| Crystal | Symmetry | System | Functional | Bulk modulus [GPa] |
|---|---|---|---|---|
| LiYSe2 | R-3m, no. 166 | - | PET-OMAD-S (machine-learned potential) | 43 |
| YAlN2 | P3m1, no. 156 | - | MACE-MPA-0+D3(BJ) (machine-learned potential) | 141 |
| zinc silicon nitride | R3m, no. 160 | ε_biax = -0.75% in the (0001) plane | PBE+D3(BJ) | 186 |
| KNi2AlO6 | C2/m, no. 12 | - | r2SCAN+rVV10 | 78 |